{"formula": "monoclinic CrRh₈Pt₂", "sg": "C2/m, monoclinic", "xc": "r2SCAN meta-GGA", "principal component of the electric field gradient at the chromium site [×10²¹ V/m²]": -0.40, "asymmetry parameter η of the Cr EFG tensor": 0.41, "absolute value of eQV_zz/h at the chromium nucleus [MHz]": 1.44, "maximum chromium nuclear quadrupole resonance (NQR) frequency [MHz]": 0.740}
{"formula": "orthorhombic CaNiIn₄", "sg": "Cmcm, orthorhombic", "xc": "r2SCAN meta-GGA", "principal component of the electric field gradient at the calcium site [×10²¹ V/m²]": 1.68, "asymmetry parameter η of the Ca EFG tensor": 0.02, "absolute value of eQV_zz/h at the calcium nucleus [MHz]": 1.66, "maximum calcium nuclear quadrupole resonance (NQR) frequency [MHz]": 0.355, "principal component of the electric field gradient at the nickel site [×10²¹ V/m²]": -1.20, "asymmetry parameter η of the Ni EFG tensor": 0.38}
{"formula": "rhombohedral Ba₃MnThS₆", "sg": "R3̄c, rhombohedral", "xc": "r2SCAN+rVV10", "principal component of the electric field gradient at the sulfur site [×10²¹ V/m²]": 1.49, "asymmetry parameter η of the S EFG tensor": 0.69, "absolute value of eQV_zz/h at the sulfur nucleus [MHz]": 2.49, "maximum sulfur nuclear quadrupole resonance (NQR) frequency [MHz]": 1.34}
{"formula": "orthorhombic PbIn₂S₄", "sg": "Pnma, orthorhombic", "xc": "r2SCAN meta-GGA", "principal component of the electric field gradient at the lead site [×10²¹ V/m²]": -8.13, "asymmetry parameter η of the Pb EFG tensor": 0.85}
{"formula": "monoclinic MgNiIn₃", "sg": "P2₁/m, monoclinic", "xc": "r2SCAN meta-GGA", "principal component of the electric field gradient at the magnesium site [×10²¹ V/m²]": 1.62, "asymmetry parameter η of the Mg EFG tensor": 0.03, "absolute value of eQV_zz/h at the magnesium nucleus [MHz]": 7.80, "maximum magnesium nuclear quadrupole resonance (NQR) frequency [MHz]": 2.34, "principal component of the electric field gradient at the nickel site [×10²¹ V/m²]": -0.90, "asymmetry parameter η of the Ni EFG tensor": 0.44}
{"formula": "tetragonal KAgSe", "sg": "P4/nmm, tetragonal", "xc": "r2SCAN+rVV10", "principal component of the electric field gradient at the selenium site [×10²¹ V/m²]": 6.29, "asymmetry parameter η of the Se EFG tensor": 0.00}
{"formula": "tetragonal Ca₂La₂In₂N", "sg": "I4₁/amd, tetragonal", "xc": "r2SCAN meta-GGA", "principal component of the electric field gradient at the calcium site [×10²¹ V/m²]": -3.39, "asymmetry parameter η of the Ca EFG tensor": 0.30, "absolute value of eQV_zz/h at the calcium nucleus [MHz]": 3.35, "maximum calcium nuclear quadrupole resonance (NQR) frequency [MHz]": 0.710, "principal component of the electric field gradient at the lanthanum site [×10²¹ V/m²]": -27.5, "asymmetry parameter η of the La EFG tensor": 0.05}
{"formula": "Hf4GeC2As", "sg": "P-6m2", "xc": "r2SCAN meta-GGA", "principal component of the electric field gradient at the germanium site [×10²¹ V/m²]": -20.9, "asymmetry parameter η of the Ge EFG tensor": 0.00, "absolute value of eQV_zz/h at the germanium nucleus [MHz]": 99.2, "maximum germanium nuclear quadrupole resonance (NQR) frequency [MHz]": 16.5, "principal component of the electric field gradient at the carbon site [×10²¹ V/m²]": 0.10, "asymmetry parameter η of the C EFG tensor": 0.00}
{"formula": "Sc6GaBi2", "sg": "P-62m", "xc": "r2SCAN meta-GGA", "principal component of the electric field gradient at the gallium site [×10²¹ V/m²]": -7.25, "asymmetry parameter η of the Ga EFG tensor": 0.00, "absolute value of eQV_zz/h at the gallium nucleus [MHz]": 30.0, "maximum gallium nuclear quadrupole resonance (NQR) frequency [MHz]": 15.0, "principal component of the electric field gradient at the bismuth site [×10²¹ V/m²]": 3.17, "asymmetry parameter η of the Bi EFG tensor": 0.00}
{"formula": "trigonal Rb₃Ac(BO₃)₂", "sg": "P3̄m1, trigonal", "xc": "r2SCAN meta-GGA", "principal component of the electric field gradient at the actinium site [×10²¹ V/m²]": -5.41, "asymmetry parameter η of the Ac EFG tensor": 0.00, "principal component of the electric field gradient at the boron site [×10²¹ V/m²]": 2.67, "asymmetry parameter η of the B EFG tensor": 0.00, "absolute value of eQV_zz/h at the boron nucleus [MHz]": 2.62, "maximum boron nuclear quadrupole resonance (NQR) frequency [MHz]": 1.31}
{"formula": "cubic Rb₂MgSnCl₆", "sg": "Fm3̄m, cubic", "xc": "r2SCAN+rVV10", "principal component of the electric field gradient at the rubidium site [×10²¹ V/m²]": 0.00, "principal component of the electric field gradient at the magnesium site [×10²¹ V/m²]": 0.00, "principal component of the electric field gradient at the tin site [×10²¹ V/m²]": 0.00, "principal component of the electric field gradient at the chlorine site [×10²¹ V/m²]": 8.01, "asymmetry parameter η of the Cl EFG tensor": 0.00, "absolute value of eQV_zz/h at the chlorine nucleus [MHz]": 15.8}
{"formula": "rhombohedral Li₃Pa₃ZrSe₈", "sg": "R3̄m, rhombohedral", "xc": "r2SCAN meta-GGA", "principal component of the electric field gradient at the lithium site [×10²¹ V/m²]": -0.01, "principal component of the electric field gradient at the zirconium site [×10²¹ V/m²]": -0.80, "asymmetry parameter η of the Zr EFG tensor": 0.00, "absolute value of eQV_zz/h at the zirconium nucleus [MHz]": 3.40, "maximum zirconium nuclear quadrupole resonance (NQR) frequency [MHz]": 1.02}